Simulation summary

Calculations on the point defect Cl_O in LuO4Y [Cm] (lattice site 2a (0.59 0 0.78), host decomposition products as atomic reservoirs) with r²SCAN with HSE06 band edges yield a defect formation energy at the valence band maximum (q = +1) of 1.71 eV, a defect formation energy at the valence band maximum (q = 0) of 3.95 eV and a defect formation energy at the valence band maximum (q = -1) of 6.60 eV.

With r²SCAN with HSE06 band edges, we obtain for the point defect Va_O in dysprosium(III) oxide [P-3m1] (Wyckoff 1a (0, 0, 0), at the chemical potential limit that most favors the defect) (remark: further charges may be stable) a defect formation energy at the valence band maximum (q = +2) of -8.06 eV, a defect formation energy at the valence band maximum (q = +1) of -3.50 eV and a defect formation energy at the valence band maximum (q = 0) of 0.28 eV.